DFT results

Calculations on V<sub>4</sub>InAlC<sub>2</sub> [#187] with r²SCAN yield a plasma energy in r2SCAN of 3.70 eV, a resistivity at 300 K of a square wire 8 nm wide in r2SCAN of 30.1 μΩ cm, a phonon-limited resistivity at 77 K by Ziman's formula in r2SCAN of 1.76 μΩ cm, a Drude lifetime of the electrons at 300 K in r2SCAN of 14.0 fs, a rise of the phonon-limited resistivity with temperature at 300 K in r2SCAN of 0.441 % per K and a ratio of the highest to the lowest resistivity by direction in r2SCAN of 2.76.